DFT-r2SCAN predicts that Co3Pt2Ni3 (R3m) (remark: another spin order may be lower) has a net magnetic moment of 8.39 μB per formula unit.
DFT-r2SCAN predicts that TiNbO₄ (R-3m, no. 166) (remark: another spin order may be lower) has a net magnetic moment per formula unit of 1.00 μB.
r2SCANh predicts that SrZn₁₅S₁₆ (Pm, no. 6) has a total spin moment per formula unit of 0.00 μB.
DFT-PBE predicts that W₂O₅F (P4/mmm, no. 123) has a net magnetic moment per formula unit of 0.00 μB.
r2SCAN+rVV10 predicts that TiOBrF (Cmcm, no. 63) has a magnetic moment of 0.00 μB per formula unit.
r2SCAN+U+rVV10 predicts that Cu₈V₇WO₃₂ (P1, no. 1) (remark: the magnetic order is undecided) has a net moment per formula unit of 1.00 μB.
DFT-r2SCAN predicts that Ti₅TaB₉ (Cmcm, no. 63) has a net magnetic moment of 0.00 μB/formula unit.
DFT-r2SCAN predicts that KCuZnF₆ (Imma, no. 74) has a net magnetic moment of 0.00 μB per formula unit.